First-principles data

Within r2SCAN with HSE06 band edges, K in an interstitial position in Ge (in the growth that favours it most) is found to have a formation energy with Fermi level at valence band top (charge +1) of 3.61 eV and a formation energy with Fermi level at valence band top (charge 0) of 4.37 eV.

CrVF4 (chromium vanadium fluoride) in C2/m, #12 was studied in r2SCAN+U, where its volume equals 12.7 Å³/atom.